CaSr$_{4}$Te$_{5}$ (No. 139), (110) slab, CaSr4Te5-terminated, with CaSr4Te5 beneath, from the bulk band edges / r2SCAN+rVV10 / E$_{vac}$ − E$_{VBM}$ 4.67 eV
Au$_{2}$BaGeS$_{4}$ (No. 20), (010) slab, Ba-terminated, with 2 S beneath, from the bulk band edges / HSE06 hybrid DFT / E$_{vac}$ − E$_{VBM}$ 4.43 eV
Al$_{4}$AsSb$_{3}$ (No. 121), (102) slab / r2SCAN+rVV10 / E$_{vac}$ − E$_{VBM}$ 5.22 eV
B$_{2}$Ba$_{3}$O$_{6}$ (No. 167), (10$\bar{1}$1) slab, O-terminated, with BaBO beneath, from the bulk band edges / r2SCAN meta-GGA / E$_{vac}$ − E$_{VBM}$ 4.08 eV